monoclinic Rh<sub>2</sub>TeSCl<sub>2</sub> (Cm); r2SCAN+rVV10; formation enthalpy: -0.72 eV atom⁻¹
Rh2PdPt (P4mm); r²SCAN; formation enthalpy: 0.00 eV atom⁻¹
ZnHg4Se2Te3 (I-4m2); r2SCAN+rVV10+SOC; formation enthalpy: -0.27 eV atom⁻¹
ZrAuGa (P63mc); GGA-PBEsol; formation enthalpy: -0.68 eV atom⁻¹
C20H24Cl4N6Zn2 (P-1); r2SCAN+rVV10; formation enthalpy: -0.20 eV atom⁻¹
La2Pd2Bi (P4/mbm); r2SCAN+rVV10; formation enthalpy: -0.97 eV atom⁻¹
double perovskite Sr<sub>2</sub>YSbO<sub>6</sub>; r²SCAN; formation enthalpy: -2.94 eV atom⁻¹
intermetallic Ti₆AlBi (Amm2, no. 38); r²SCAN; formation enthalpy: -0.21 eV atom⁻¹